Calculated properties

According to r2SCAN, BaPdPtSn2 (space group I-4m2, tetragonal) has a mean Bader effective charge Q_B of Ba of 1.34 e, a mean Bader effective charge Q_B of Pd of -0.68 e, a mean Bader effective charge Q_B of Pt of -1.12 e and a mean Bader effective charge Q_B of Sn of 0.23 e.
At the r2SCAN+rVV10 level, Ca4Bi2Sb (space group I-42d, tetragonal) shows a mean Bader effective charge Q_B of Ca of 1.37 e, a mean Bader effective charge Q_B of Bi of -1.78 e and a mean Bader effective charge Q_B of Sb of -1.92 e.
According to r2SCAN, RbTc2F11 (space group Ibam, orthorhombic) has a mean Bader effective charge Q_B of Rb of 0.95 e, a mean Bader effective charge Q_B of Tc of 2.72 e and a mean Bader effective charge Q_B of F of -0.58 e.
According to r2SCAN, GdRh5 (space group P6/mmm, hexagonal) has a mean Bader effective charge Q_B of Gd of 1.71 e and a mean Bader effective charge Q_B of Rh of -0.34 e.
At the r2SCAN level, Sc3SbO7 (space group C2221, orthorhombic) shows a mean Bader effective charge Q_B of Sc of 2.14 e, a mean Bader effective charge Q_B of Sb of 3.13 e and a mean Bader effective charge Q_B of O of -1.36 e.
At the r2SCAN level, Hf2NiPt (space group Amm2, orthorhombic) shows a mean Bader effective charge Q_B of Hf of 1.67 e, a mean Bader effective charge Q_B of Ni of -1.29 e and a mean Bader effective charge Q_B of Pt of -2.06 e.
According to r2SCAN, Li4RuTcO6 (space group C2, monoclinic) has a mean Bader effective charge Q_B of Li of 0.90 e, a mean Bader effective charge Q_B of Ru of 1.63 e, a mean Bader effective charge Q_B of Tc of 2.07 e and a mean Bader effective charge Q_B of O of -1.22 e.
According to r2SCAN+U, Mn2TeO6 (space group Pbcm, orthorhombic) has a mean Bader effective charge Q_B of Mn of 1.90 e, a mean Bader effective charge Q_B of Te of 3.43 e and a mean Bader effective charge Q_B of O of -1.20 e.
According to r2SCAN, PdPt6Ag (space group Amm2, orthorhombic) has a mean Bader effective charge Q_B of Pd of 0.13 e, a mean Bader effective charge Q_B of Pt of -0.07 e and a mean Bader effective charge Q_B of Ag of 0.31 e.
At the r2SCAN level, Cu5In (space group P4/mmm) shows a mean Bader effective charge Q_B of Cu of -0.05 e and a mean Bader effective charge Q_B of In of 0.25 e.
At the r2SCAN level, Sc11Rh4Ga9 (space group Cmmm, orthorhombic) shows a mean Bader effective charge Q_B of Sc of 1.47 e, a mean Bader effective charge Q_B of Rh of -1.64 e and a mean Bader effective charge Q_B of Ga of -1.06 e.
According to r2SCAN, MgCo3Al2 (space group P4/mmm) has a mean Bader effective charge Q_B of Mg of 1.56 e, a mean Bader effective charge Q_B of Co of -1.83 e and a mean Bader effective charge Q_B of Al of 1.96 e.
According to r2SCAN+rVV10, Sr5Ge2P6 (space group Pbam, orthorhombic) has a mean Bader effective charge Q_B of Sr of 1.43 e, a mean Bader effective charge Q_B of Ge of 0.53 e and a mean Bader effective charge Q_B of P of -1.37 e.
According to r2SCAN, Sc2NiIr (space group P4/mmm) has a mean Bader effective charge Q_B of Sc of 1.56 e, a mean Bader effective charge Q_B of Ni of -1.13 e and a mean Bader effective charge Q_B of Ir of -2.00 e.
According to r2SCAN, Au2ZnGa2 (space group P63/mmc, hexagonal) has a mean Bader effective charge Q_B of Au of -0.86 e, a mean Bader effective charge Q_B of Zn of 0.57 e and a mean Bader effective charge Q_B of Ga of 0.57 e.
According to r2SCAN, FeZr2S4 (space group Cm, monoclinic) has a mean Bader effective charge Q_B of Fe of 0.71 e, a mean Bader effective charge Q_B of Zr of 2.00 e and a mean Bader effective charge Q_B of S of -1.18 e.
At the r2SCAN level, MoCoZn2 (space group P4mm) shows a mean Bader effective charge Q_B of Mo of 0.35 e, a mean Bader effective charge Q_B of Co of -0.28 e and a mean Bader effective charge Q_B of Zn of -0.03 e.
At the r2SCAN level, Ag9ZnAl2 (space group P4/mmm, tetragonal) shows a mean Bader effective charge Q_B of Ag of -0.26 e, a mean Bader effective charge Q_B of Zn of 0.32 e and a mean Bader effective charge Q_B of Al of 1.01 e.
At the r2SCAN level, Y2Ag2Si3 (space group Cmcm, orthorhombic) shows a mean Bader effective charge Q_B of Y of 1.65 e, a mean Bader effective charge Q_B of Ag of -0.49 e and a mean Bader effective charge Q_B of Si of -0.78 e.
According to r2SCAN+rVV10, rock-salt praseodymium monophosphide has a mean Bader effective charge Q_B of Pr of 1.72 e and a mean Bader effective charge Q_B of P of -1.72 e.
At the r2SCAN+rVV10 level, Ag2Te3 (space group Immm, orthorhombic) shows a mean Bader effective charge Q_B of Ag of 0.15 e and a mean Bader effective charge Q_B of Te of -0.10 e.
At the r2SCAN level, Ta5CrFe4 (space group P4/mmm, tetragonal) shows a mean Bader effective charge Q_B of Ta of 0.73 e, a mean Bader effective charge Q_B of Cr of -0.30 e and a mean Bader effective charge Q_B of Fe of -0.84 e.
According to r2SCAN, Sr6Rh2Ag (space group P-31m, trigonal) has a mean Bader effective charge Q_B of Sr of 1.12 e, a mean Bader effective charge Q_B of Rh of -2.35 e and a mean Bader effective charge Q_B of Ag of -2.00 e.
According to r2SCAN, LiGaSeS (space group Cc) has a mean Bader effective charge Q_B of Li of 0.88 e, a mean Bader effective charge Q_B of Ga of 1.23 e, a mean Bader effective charge Q_B of Se of -0.99 e and a mean Bader effective charge Q_B of S of -1.12 e.
According to r2SCAN+rVV10, Rb3InBr6 (space group P21/c) has a mean Bader effective charge Q_B of Rb of 0.85 e, a mean Bader effective charge Q_B of In of 1.56 e and a mean Bader effective charge Q_B of Br of -0.68 e.
At the r2SCAN level, ordered Mg1.5Zn2.5Ga3 (space group Pmmn, orthorhombic) shows a mean Bader effective charge Q_B of Mg of 1.58 e, a mean Bader effective charge Q_B of Zn of -0.33 e and a mean Bader effective charge Q_B of Ga of -0.51 e.
At the r2SCAN+rVV10 level, Rb2KAu3As2 (space group R-3m, rhombohedral) shows a mean Bader effective charge Q_B of Rb of 0.75 e, a mean Bader effective charge Q_B of K of 0.82 e, a mean Bader effective charge Q_B of Au of -0.40 e and a mean Bader effective charge Q_B of As of -0.56 e.
At the r2SCAN+U level, FeIn2SnO6 (space group P1, triclinic) shows a mean Bader effective charge Q_B of Fe of 1.48 e, a mean Bader effective charge Q_B of In of 1.96 e, a mean Bader effective charge Q_B of Sn of 2.52 e and a mean Bader effective charge Q_B of O of -1.32 e.
At the r2SCAN level, Y6ZnIn (space group I4/mmm, tetragonal) shows a mean Bader effective charge Q_B of Zn of -1.44 e and a mean Bader effective charge Q_B of In of -1.98 e.
According to r2SCAN, Pd2Zn (space group I4/mmm, tetragonal) has a mean Bader effective charge Q_B of Pd of -0.26 e and a mean Bader effective charge Q_B of Zn of 0.52 e.
According to r2SCAN, Ba2AgAl3 (space group Cm, monoclinic) has a mean Bader effective charge Q_B of Ba of 1.15 e, a mean Bader effective charge Q_B of Ag of -1.34 e and a mean Bader effective charge Q_B of Al of -0.32 e.
According to r2SCAN+rVV10, Y4BiTeSe2 (space group P2/m) has a mean Bader effective charge Q_B of Y of 1.67 e, a mean Bader effective charge Q_B of Bi of -1.73 e, a mean Bader effective charge Q_B of Te of -1.49 e and a mean Bader effective charge Q_B of Se of -1.73 e.